Compound & Case & Theory & Remark & Result \\
\hline
amorphous InGaZnO (atomic ratio In:Ga:Zn:O = 14.3:14.3:14.3:57.1) & antimony replacing indium (Sb_In) & HSE06 & this method failed its lab check; a learned potential made the glass & standard deviation over sites of the transition level above valence band (+1/0) 0.33 eV; standard deviation over sites of the transition level above valence band (+2/0) 0.29 eV \\
amorphous Al3O3N & Ni on Al's site & HSE06 & this method failed its lab check in oxides; a learned potential made the glass & standard deviation over sites of the transition level above valence band (0/-1) 0.59 eV \\
amorphous NbO (atomic ratio Nb:O = 28.6:71.4) & chlorine interstitial (Cl_i) & HSE06 & this method failed its lab check; a learned potential made the glass & standard deviation over sites of the transition level above valence band (+1/0) 0.40 eV; standard deviation over sites of the transition level above valence band (0/-1) 0.31 eV; standard deviation over sites of the transition level above valence band (+1/-1) 0.28 eV \\
amorphous GaO (atomic ratio Ga:O = 40:60) & chlorine replacing oxygen (Cl_O) & HSE06 & this method failed its lab check; a learned potential made the glass; only 3 of 6 sites gave a value; often metastable & standard deviation over sites of the transition level above valence band (+1/0) 0.17 eV \\